DFT results

At the MACE-MPA-0 (machine-learned potential) level, GeScBiSe2Te2 (Pmm2, #25) shows a cell volume of 416.0 Å³, a number of formula units Z of 2 and a volume per atom of 29.71 Å³. At the EAM (force field) level, Co4Cu3PtNi6 (P1, #1) shows a cell volume of 157.6 Å³ and a number of atoms in the cell of 14.